DFT results

| Formula | Space group | System | Theory | Refractive index n at 1550 nm (below the direct band gap) | Double refraction at 1550 nm (if that is longer than the direct-gap wavelength) |
|---|---|---|---|---|---|
| chalcopyrite BeSnAs$_{2}$ | I$\bar{4}$2d | gap: HSE06, wavelength: 1550, thickness: 500 | r2SCAN with independent particles and HSE06's gap, at 1550 nm | 3.36 | 0.160 |